At the r2SCAN meta-GGA level, Ir4VMg3 in P4/mmm, no. 123 shows a principal component of the electric field gradient at the vanadium site of 1.11 ×10²¹ V/m², an EFG asymmetry parameter η at the V site of 0.00, a modulus of the vanadium nuclear quadrupole coupling e²Qq/h of 1.39 MHz and a highest zero-field quadrupole resonance frequency of the V nuclei of 0.298 MHz.
At the r2SCAN meta-GGA level, Ti3Ni2Rh2 in C2/m shows a 3d orbital population per Ti atom (occupied states) of 2.9, an occupied Ti 3d band center relative to the Fermi level of -2.54 eV, a 3d orbital population per Ni atom (occupied states) of 8.8, an occupied Ni 3d band center relative to the Fermi level of -2.17 eV, a 4d orbital population per Rh atom (occupied states) of 8.3 and an occupied Rh 4d band center relative to the Fermi level of -3.49 eV.